{"compound": "intermetallic PtAgBi2", "space_group": "P-3m1", "method": "SOGGA", "volume of the conventional unit cell (4 atoms) [Å³]": 93.90}
{"compound": "GaZnAsS", "space_group": "Pmm2", "method": "r2SCAN", "cell volume [Å³]": 85.40, "number of atoms in the cell": 4}
{"compound": "Sn6S5", "space_group": "C2/m", "method": "PET-OMAD-S (machine-learned potential)", "unit cell volume (22 atoms) [Å³]": 517.7}
{"compound": "Cs2ClF3", "space_group": "I4mm", "method": "r2SCAN", "unit cell volume [Å³]": 325.4, "number of atoms in the cell": 12, "volume per atom [Å³]": 27.12}